Crystal, Symmetry, Method, Result
In1 Ti5, Amm2, PBEsol, cell volume 208.8 Å³; number of formula units Z 2
As1 Ge1 La2 Pd2, P-6m2, rev-vdW-DF2, cell volume (Z = 1) 138.2 Å³
Ni1 Pd1 Sn1, P-62m, r2SCAN, volume of the conventional unit cell (Z = 3) 140.1 Å³
Rh1 Sc2 Zn1, P4/mmm, PBEsol, cell volume (4 atoms) 68.21 Å³
niobium ditelluride, Fmm2, r²SCAN+D3(BJ), unit cell volume (12 atoms) 326.2 Å³; volume per atom 27.19 Å³
Al1 Ge1 Ni6, Fm-3m, r2SCAN, cell volume V 351.7 Å³; number of formula units Z 4
Ge1 Mn1 Ni6, Fm-3m, r2SCAN, unit cell volume 355.8 Å³; number of atoms in the cell 32
Mg3 Mn1 O20 Ru3 Sb3, Cmm2, r2SCAN, unit cell volume (Z = 2) 642.6 Å³; volume per atom 10.71 Å³
F16 Ge3 Mo1 O2 Te3, C2, r²SCAN+D4, unit cell volume 1518 Å³; number of atoms in the cell 100
C3 Hf2 Ru2, C2/m, SevenNet-l3i5 (machine-learned potential), cell volume (14 atoms) 176.0 Å³
Al1 In1 N3 Sc1, P3m1, LDA, cell volume V 62.37 Å³; number of atoms in the cell 6
Nb3 Ti5, P4/mmm, r2SCAN, volume of the unit cell 142.1 Å³; number of formula units Z 1
Li1 Np1 O6 Sr2, P21/c, PBE, unit cell volume (Z = 2) 284.4 Å³
Br2 Cl1 H1 Rb4, P2/m, r²SCAN+D4, unit cell volume (8 atoms) 293.2 Å³
Bi1 Sn2 Sr1, P4/mmm, vdW-DF3-opt1, volume of the unit cell 116.1 Å³; number of atoms in the cell 4
ordered In0.5Ga0.5As, P3m1, PET-OMat-S (machine-learned potential), conventional cell volume (4 atoms) 107.1 Å³; volume per atom 26.77 Å³
Rh3 Sn1, Pm-3m, r2SCAN, cell volume (Z = 1) 60.40 Å³; volume per atom 15.10 Å³
ordered PtS0.5Se1.5, P-1, PBE+D3(BJ), conventional cell volume 230.1 Å³; number of atoms in the cell 12
Al1 Ga1 P1 Sb1, R3m, LDA, conventional cell volume (hexagonal axes) 286.6 Å³; number of formula units Z 3
Al2 Hf1 O6 Pb1, Imm2, SevenNet-l3i5 (machine-learned potential), unit-cell volume (Z = 2) 215.3 Å³
MnSn3(PO4)4, Pm, r²SCAN+U, cell volume V 313.2 Å³; number of atoms in the cell 24
Nb1 Si4 Ti1, F222, PBEsol, cell volume 339.1 Å³; number of atoms in the cell 24
Ce3 Li3 Pu1 Se8, R-3m, r²SCAN+rVV10, volume of the unit cell (hexagonal axes) 1173 Å³; number of atoms in the cell 45
As4 Be1 Hg1 Sn2, I-4, PBEsol, unit-cell volume 396.9 Å³; number of atoms in the cell 16; volume per atom 24.81 Å³